With DFT (r2SCAN), we obtain for SrCaTi2N4 (space group P4mm) a largest ωLO among the polar modes of 872 cm-1. With DFT (r2SCAN), we obtain for CaBiO3 (space group R3) a largest ωLO among the polar modes of 566 cm-1. Calculations on NaNpO2(CO3) (space group Pmn21) with r2SCAN and HSE06 yield a largest ωLO among the polar modes of 1616 cm-1. With r2SCAN and PBEsol+U, we obtain for CaMn2P2 (space group P-3m1) a largest ωLO among the polar modes of 346 cm-1. Calculations on Mg2ZnN2 (space group I4/mmm) with DFT (r2SCAN) yield a largest ωLO among the polar modes of 823 cm-1.